First-principles data

rev-vdW-DF2 predicts that PtCoO2 in R-3m has an electronic DOS in a window of about ±0.2 eV centered on the Fermi energy of 0.198 states/eV per atom and an average band velocity magnitude at E_F of 5.814 10⁵ m/s.